Formula; Symmetry; System; Method; Result
CsGdSiS4; P212121; -; r2SCAN+rVV10 and HSE06; "clamped-ion dielectric permittivity ε(∞) 4.23; ε0 − ε∞ 4.68; RI 2.06; Δn 0.196; sub-bandgap reflectance 0.119; clamped-ion polarisability 23.1 Å³ per formula unit"
K3(HF)2(HSO4)(SO4); C2; -; r2SCAN meta-GGA; "C11 41.4 GPa; C12 21.4 GPa; C13 12.7 GPa; C22 40.1 GPa; C23 17.7 GPa; C33 33.5 GPa"
hexagonal As1 Cu1 Nb6 P1; P-6, no. 174; ε_biax = +1.2% in the (0001) plane; r2SCAN+SOC; "DOS near EF (about ±0.2 eV) 0.841 states/eV per atom; E_strained − E_unstrained 3.306 meV per atom; mean in-plane stress (negative in compression) 2.734 GPa"
orthorhombic Ca1 Mn1 O1 Se1; Cmc2_1, no. 36; for T = 300 K; r2SCAN meta-GGA; "third- to second-order force ratio F3/F2 in percent at classical thermal displacements 23; Γ_4ph as a percentage of Γ_total for heat-carrying phonons 12; percentage contribution of tunneling to thermal conductivity 3"